First-principles data

- triclinic Al2Ru3Si3 in P-1, #2: DFT (r2SCAN) elastic constant C44 123 GPa, elastic constant C55 128 GPa, elastic constant C66 133 GPa, elastic constant C14 5.9 GPa, elastic constant C15 -1.1 GPa, elastic constant C16 9.1 GPa
- orthorhombic Ba3MgSn2 in Ibam, #72: DFT (r2SCAN) elastic constant C44 14.2 GPa, elastic constant C55 18.1 GPa, elastic constant C66 17.4 GPa
- tetragonal AgGaMg2Te4 in I-42m, #121: r2SCAN+rVV10 elastic constant C11 55.4 GPa, elastic constant C12 37.0 GPa, elastic constant C13 37.1 GPa, elastic constant C33 53.6 GPa, elastic constant C44 19.7 GPa, elastic constant C66 21.1 GPa
- monoclinic O8ScSe2V in P21/c, #14: DFT (r2SCAN) elastic constant C46 3.3 GPa